* Sc₃Cu₂AgSe₆ [P3̄1m, #162]: HSE06 (remark: doubtful: it includes the strain energy of another functional's geometry) energy relative to the composition-weighted average of ScCuSe₂ and ScAgSe₂ in their P3̄m1 forms 15.81 meV/atom